Within r2SCAN meta-GGA, Ta4K2Cs2S11 in C2 is found to have a net moment per formula unit of 0.00 μB.
CrBa2CsTe5 in Amm2 was studied in r²SCAN+rVV10 (remark: the magnetic order is undecided), where its total spin moment equals 2.85 μB per formula unit.
Cr2Al4Zn3O12 in C2/m was studied in r²SCAN+U, where its magnetic moment equals 0.00 μB per formula unit.
AgUCsS3 in Cmcm was studied in r²SCAN+SOC, where its total spin moment per formula unit equals 1.90 μB.
Nb2BaO4 in Cmm2 was studied in r²SCANh, where its magnetic moment equals 0.00 μB per formula unit.
Within PBE+U, CoAl2O4 in Fd-3m is found to have a total spin moment of 0.00 μB per formula unit.
Within r2SCAN meta-GGA, AlReGe in P4/mmm is found to have a net magnetisation per formula unit of 0.00 μB.
NaGdBr4 in P-1 was studied in r²SCAN+rVV10 (remark: the magnetic order is undecided), where its magnetic moment per formula unit equals 7.00 μB.
Within r²SCAN+rVV10, NiCu5Cr2 in I4/mmm (remark: another spin order may be lower) is found to have a total spin moment of 8.91 μB/formula unit.
Within r2SCAN meta-GGA, Li2RuVO6 in Pc is found to have a net moment per formula unit of 0.00 μB.
GaZnMn4N2 in P-6m2 was studied in HSE06 hybrid DFT (remark: other calculations of this phase find no net moment), where its total magnetic moment equals 16.63 μB/formula unit.
SnK4Cl6 in R-3c was studied in r²SCAN+rVV10, where its total spin moment equals 0.00 μB/formula unit.
Within r2SCAN meta-GGA, Mn10Pd4CoFe in C2/m (remark: doubtful: it relaxed to a cell whose proportions differ from the given one's by over 8%; another spin order may be lower) is found to have a net magnetisation of 27.29 μB per formula unit.
Within r2SCAN meta-GGA, La3SbO3 in C2/c is found to have a net magnetic moment of 0.00 μB per formula unit.
MoNbTi in Fmm2 was studied in r2SCAN meta-GGA, where its magnetic moment equals 0.00 μB per formula unit.
NiTaHf in P4/mbm was studied in r2SCAN meta-GGA, where its net magnetisation equals 0.00 μB per formula unit.
Within r²SCAN+rVV10, AlMg2SbTe2 in Imm2 is found to have a total spin moment per formula unit of 0.00 μB.
Within r²SCAN+U, MoWO6 in R-3 is found to have a magnetic moment of 0.00 μB per formula unit.
In2TaO5 in C2/c was studied in r2SCAN meta-GGA, where its net magnetisation per formula unit equals 0.00 μB.
Nb2Ta2Pb3O13 in Cm was studied in r2SCAN meta-GGA, where its total spin moment equals 0.00 μB/formula unit.
Within r²SCAN+rVV10, InCs3P2 in Ibam is found to have a net moment per formula unit of 0.00 μB.
VSe in Cmcm was studied in mBJ, where its net magnetic moment equals 0.00 μB/formula unit.
Within r2SCAN meta-GGA, Bi2Ba2O5 in P21/c is found to have a total magnetic moment of 0.00 μB/formula unit.
NiPtMnFe in Pmmm was studied in DFT (PBEsol) (remark: not the ground state), where its total spin moment equals 5.51 μB per formula unit.